CuBeN [P21/c] was studied in PET-MAD-S 1.6 (machine-learned potential), where its volume of the conventional unit cell equals 119.4 Å³, its number of atoms in the cell equals 12 and its volume per atom equals 9.947 Å³.
Within PET-OMAD-S (machine-learned potential), CdZnSe2 [#122] is found to have a volume of the conventional unit cell (16 atoms) of 401.2 Å³.
WNi3Ru [Cm] was studied in DFT-r2SCAN, where its volume of the conventional unit cell (10 atoms) equals 121.7 Å³.
Within DFT-r2SCAN, Pd2BiTe [#187] is found to have a volume of the conventional unit cell (Z = 1) of 88.76 Å³ and a volume per atom of 22.19 Å³.
Within PET-OMat-S (machine-learned potential), BaPtAlIn [#8] is found to have a volume of the conventional unit cell (Z = 2) of 218.8 Å³.
In4GeSe4 [#205] was studied in r²SCAN+rVV10, where its volume of the conventional unit cell (Z = 8) equals 1984 Å³.
BaNd2ZnO5 [I4/mcm] was studied in PBE0, where its volume of the conventional unit cell equals 528.5 Å³, its number of formula units Z equals 4 and its volume per atom equals 14.68 Å³.
Sc2O2Se [#139] was studied in CHGNet 0.3.0 (machine-learned potential), where its volume of the conventional unit cell (Z = 2) equals 148.1 Å³.